[r²SCAN] Hf2AgAu in Pmma: ε_2^inter(3 eV) = 21, ε_2^inter(5 eV) = 6.4
[r²SCAN] C2GaMn4Si in #187: ε_2^inter(0.5 eV) = 35, ε_2^inter(0.75 eV) = 36, ε_2^inter(1 eV) = 28, ε_2^inter(1.25 eV) = 23, ε_2^inter(1.5 eV) = 23, ε_2^inter(2 eV) = 30